Calculations on cubic Rh₂CuTe₄ (Fd3̄m, #227) with r2SCAN yield an elastic constant (C11) of 124 GPa, an elastic constant (C12) of 60.8 GPa and an elastic constant (C44) of 22.0 GPa. Calculations on monoclinic Ta₂LaO₅N (Pc, #7) with r2SCAN shifted to the HSE06 gap yield an onset of direct absorption at 1 per μm of 3.75 eV, a theoretical onset above band gap of 0.21 eV, an onset of direct absorption at 10 per μm of 4.16 eV, a direct absorption at 589 nm of 0.00 per μm and an efficiency of an ideal solar cell 0.5 μm thick by direct absorption of 0.3 %.